DFT results

1. PuSmN₂Br (P2₁/m, no. 11): r2SCAN electron mass (along b) 6.8 m_e, electron mass (along c) 10 m_e
2. TiCsS₂ (Ama2, no. 40): r²SCAN+rVV10 electron mass (along a) 0.65 m_e, electron mass (along c) 22 m_e
3. WLi₅O₅ (C2/m, no. 12): r²SCAN+U electron mass (along b) 0.68 m_e, electron mass (at 27° from [101]) 1.0 m_e
4. RbK2YCl6 (R3): r²SCAN+rVV10 electron mass (in the ab plane) 12 m_e, electron mass (along c) 12 m_e
5. CsKAgP (P21/m): r²SCAN+rVV10 electron mass (along b) 0.21 m_e, electron mass (along a) 0.52 m_e, electron mass (normal to the ab plane) 0.86 m_e
6. PmOI (P4/nmm): r²SCAN+rVV10 electron mass (in the ab plane) 1.4 m_e, electron mass (along c) 1.1 m_e
7. SrSbO₃ (P2₁/c, no. 14): r2SCAN electron mass (at 19° from c) 0.32 m_e, electron mass (along b) 0.40 m_e, electron mass (at 19° from the normal to the bc plane) 0.51 m_e
8. MnMgF₆ (P-31c, no. 163): r²SCAN+U electron mass (in the ab plane) 40 m_e
9. LaScO3 (R-3c): r2SCAN electron mass (in the ab plane) 2.4 m_e, electron mass (along c) 2.1 m_e
10. IrSr₂Li₃O₆ (P-1, no. 2): r2SCAN electron mass (at 4° from a) 23 m_e, electron mass (at 8° from [01−1]) 36 m_e
11. Ho₂O₂CN₂ (P-3m1, no. 164): r2SCAN electron mass (in the ab plane) 0.60 m_e, electron mass (along c) 1.2 m_e
12. Ga₃SiCN₃ (Pm, no. 6): r2SCAN electron mass (at 23° from the normal to the bc plane) 0.23 m_e, electron mass (along b) 0.28 m_e, electron mass (at 23° from c) 0.28 m_e
13. C₈H₂₀N₆NiS₂ (P-1, no. 2): r²SCAN+rVV10 electron mass (at 2° from [101]) 2.2 m_e, electron mass (at 8° from the normal to the ac plane) 4.7 m_e, electron mass (at 20° from [10−1]) 40 m_e
14. TiGe₂O₆ (C2/c, no. 15): r2SCAN electron mass (at 3° from c) 2.9 m_e, electron mass (along b) 3.1 m_e, electron mass (at 3° from the normal to the bc plane) 3.4 m_e
15. monoclinic Y2O3 (C2/m): r2SCAN electron mass (at 39° from a) 0.90 m_e, electron mass (along b) 1.7 m_e, electron mass (at 39° from the normal to the ab plane) 1.7 m_e
16. ZnCa₂P₂ (Cmc2₁, no. 36): r2SCAN electron mass (along a) 0.17 m_e, electron mass (along c) 0.93 m_e, electron mass (along b) 1.2 m_e
17. C₁₂H₁₁BrO₄S (P-1, no. 2): r²SCAN+rVV10 electron mass (at 9° from [10−1]) 2.6 m_e, electron mass (at 15° from [101]) 3.4 m_e, electron mass (at 14° from b) 6.7 m_e
18. ScGeMoO₆ (P4₂nm, no. 102): r²SCAN+U electron mass (in the ab plane) 4.7 m_e, electron mass (along c) 11 m_e
19. PaSiO₄ (I4₁/amd, no. 141): r2SCAN electron mass (in the ab plane) 21 m_e, electron mass (along c) 6.0 m_e
20. NpY₂K₃Te₆ (C2/m, no. 12): r²SCAN+rVV10 electron mass (at 2° from a) 0.40 m_e, electron mass (along b) 0.50 m_e, electron mass (at 2° from the normal to the ab plane) 0.77 m_e
21. InPb₂NaCl₆ (R3, no. 146): r²SCAN+rVV10 electron mass (in the ab plane) 2.8 m_e, electron mass (along c) 1.6 m_e
22. CaTa₂O₆ (calcium metatantalate) (P-31m, no. 162): r2SCAN electron mass (in the ab plane) 1.8 m_e, electron mass (along c) 3.1 m_e
23. Gd₂CBr₂ (P-3m1, no. 164): r²SCAN+rVV10 electron mass (in the ab plane) 0.26 m_e, electron mass (along c) 2.4 m_e
24. C₁₂H₁₃N₅O₅ (P2₁, no. 4): r²SCAN+rVV10 electron mass (at 2° from a) 0.95 m_e, electron mass (at 2° from the normal to the ab plane) 4.3 m_e, electron mass (along b) 6.1 m_e